| compound | symmetry | system | theory | remark | result |
|---|---|---|---|---|---|
| monoclinic Pr4B4O11F2 | C2/c | - | DFT (r2SCAN) | - | shear modulus 71.4 GPa; elastic modulus 185 GPa; Poisson ratio (ν) 0.29; ρ_calc 5.84 g/cm3; B 148 GPa; universal anisotropic index 0.14 |
| La2BiO2 | I4/mmm | -1.6% biaxial strain in the (001) plane | v2-sregTM | - | DOS within ~0.2 eV of EF 0.153 states/eV per atom |
| monoclinic Bi2CoGaO6 | P2_1/c | no spin | r²SCAN+U+rVV10 | - | calculated Eg^dir 1.77 eV |
| Li2CdSiS4 | Pmn21 | S vacancy, site 4b at 0.22 0.83 0.88 | r²SCAN with HSE06 band edges | further charges may be stable | unpaired-spin count for q = +2 0.00; unpaired-spin count for q = +1 1; unpaired-spin count for q = 0 0.00; unpaired-spin count for q = -1 1 |
| tetragonal MnPt7Ge2Bi2 | I4/mmm | - | DFT (r2SCAN) | metallic, and in good metals electrons carry most of the heat | bulk/shear modulus ratio 2.99; vl 3.69 km s⁻¹; shear wave velocity 1.78 km s⁻¹; average speed of sound 2.00 km s⁻¹; Debye characteristic temperature 221 K; minimal lattice thermal conductivity (k_min) 0.56 W/(m K) |
| monoclinic BaGeTe3 | C2/m | - | r²SCAN+rVV10 | - | bandgap pressure coefficient αP -163 meV/GPa; calculated V(dE_g/dV) 3.78 eV; B 23.2 GPa |
| orthorhombic Zr3SiSe | Cmcm | +0.8% biaxial strain in the (001) plane | DFT (r2SCAN) | - | lowest q = 0 optical phonon frequency ν_opt (minus sign if imaginary) 79.44 cm^-1 |
| monoclinic Sr3HfV2O9 | C2 | - | r²SCAN+U and HSE06 | - | frequency of the strongest IR mode 198 cm^-1; absolute infrared intensity of the most intense band 2624 km/mol; sum of infrared (IR) band intensities 23542 km/mol; ωLO,max 853 cm^-1 |
| monoclinic Fe2CrI8 | Cm | - | r²SCAN+U+rVV10 | - | ⟨q_Bader⟩(Fe) 1.07 e; ⟨q_Bader⟩(Cr) 1.23 e; ⟨q_Bader⟩(I) -0.42 e |
| tetragonal Rh5Ge7 | I4mm | neutral vacancy on the Rh sublattice (5-fold site), 36-atom cell | DFT (r2SCAN) | doubtful: the average over energy may be far from the value at the Fermi level itself, and can even change the other way | DOS within ~0.4 eV of EF 0.420 states/eV per atom |
| rhombohedral Ba2BiNbO6 | R-3 | -2% biaxial strain in the (0001) plane | DFT-PBEsol | - | strain energy per atom 8.654 meV atom⁻¹; average in-plane stress (tensile positive) -4.387 GPa |
| GaP (gallium monophosphide) | - | Ga-vacancy-assisted migration of Ga-site Ti, q=-2 | hybrid DFT (HSE06) | - | three-dimensional migration energy 1.98 eV; max. ETS over solute jumps 0.77 eV |